Compound, Symmetry, System, Method, Remark, Result
Sr3Y(BO3)3, R-3, -, HSE06 hybrid DFT, -, calculated smallest valence-to-conduction band separation at the same k-point 6.47 eV
tetragonal Ga3AgCu4La2, P-4m2, -, r2SCAN meta-GGA, -, ε2^inter(3 eV) 8.0; ε2^inter(5 eV) 7.0
cubic ZrOSe, P213, conduction-band electrons, HSE06 + SOC, -, thermoelectric power (TEP) at 600 K with doping of 1e+18 per cubic centimetre -724 μV K⁻¹; thermoelectric power (TEP) at 600 K with doping of 1e+19 per cubic centimetre -526 μV K⁻¹; thermoelectric power (TEP) at 600 K with doping of 1e+20 per cubic centimetre -329 μV K⁻¹; thermoelectric power (TEP) at 600 K with doping of 1e+21 per cubic centimetre -144 μV K⁻¹
triclinic Cu3Li2, P-1, (100) slab, r2SCAN meta-GGA, -, surface energy per unit area 0.88 J m-2
hexagonal Zn4AgY, P6/mmm, -, r2SCAN meta-GGA, -, 4d-projected electron count per Y site in the occupied bands 2.8; occupied Y 4d band center relative to the Fermi level -1.95 eV; 4d-projected electron count per Ag site in the occupied bands 9.8; occupied Ag 4d band center relative to the Fermi level -5.22 eV; 3d-projected electron count per Zn site in the occupied bands 10; occupied Zn 3d band center relative to the Fermi level -7.56 eV
cubic Zn4PdY, F-43m, "copper atom occupying a palladium lattice site, 1-in-4 replacement", HSE12s, -, "near-Fermi-level density of states (DOS, window half-width ≈ 0.4 eV) 0.423 states/eV per atom"
orthorhombic AuTa5, Cmmm, -, r2SCAN meta-GGA, -, mean Bader basin volume V_Bader of Ta 17.0 Å^3; mean Bader basin volume V_Bader of Au 21.7 Å^3
monoclinic Pu2CrTl3Se6, C2/m, -, r2SCAN+rVV10, -, mean Bader basin volume V_Bader of Tl 30.4 Å^3; mean Bader basin volume V_Bader of Cr 11.6 Å^3; mean Bader basin volume V_Bader of Pu 21.5 Å^3; mean Bader basin volume V_Bader of Se 30.9 Å^3
monoclinic Pt3IrRh4, C2/m, -, r2SCAN meta-GGA, -, density of states at the Fermi level 1.37 per eV per atom
orthorhombic ZnCd2MgTe2S2, Cmm2, -, HSE06 hybrid DFT, -, ρ_calc 4.709 g/cm³; mean distance to the closest neighbouring atom 2.529 Å; length of lattice vector a 8.546 Å; lattice constant b 8.660 Å; cell parameter along the c axis 6.041 Å; mean interatomic distance between tellurium and its 4 nearest neighbouring atoms 2.743 Å
zinc-blende indium phosphide, F-43m, nitrogen atom occupying a phosphorus lattice site next to a beryllium atom occupying an indium lattice site, r2SCAN meta-GGA, -, "E_rel (lowest found at r = 4.9 Å, q = -1, zero at the nearest pair) -0.13 eV"
C28H26N4S4, P-1, -, HSE06 hybrid DFT, -, calculated smallest valence-to-conduction band separation at the same k-point 1.21 eV; calculated SOC-corrected band gap 1.20 eV
(ZrO2)0.689(Al2O3)0.13(HfO2)0.181 glass, -, -, r2SCAN+rVV10, a learned potential made the glass, volumetric mass density 5.748 g/cm³; E-modulus 134.422 GPa; mean number of nearest neighbours around a cation 6.082; bond length (mean) 2.075 Å; energy of formation ΔEf -3.574 eV per atom
orthorhombic CsGeB3O7, Pna21, -, r2SCAN meta-GGA, signs depend on the cell's orientation, r33 -1.60 pm/V; r23 1.27 pm/V; r51 0.95 pm/V; r42 0.90 pm/V; r13 0.62 pm/V
orthorhombic PbRb2Sb2, Ibam, -, r2SCAN meta-GGA, -, enthalpy of formation -0.39 eV per atom
rhombohedral ZnHgLi2F6, R3, -, r2SCAN shifted to the HSE06 gap, -, direct optical absorption onset E_onset at 1 μm⁻¹ 5.18 eV; calculated offset of the absorption onset above the band gap 0.57 eV; direct optical absorption onset E_onset at 10 μm⁻¹ 5.85 eV; direct absorption coefficient at 589 nm 0.00 per μm; maximum theoretical PV efficiency for a 0.5-micrometer-thick absorber (direct absorption only) 0.0 %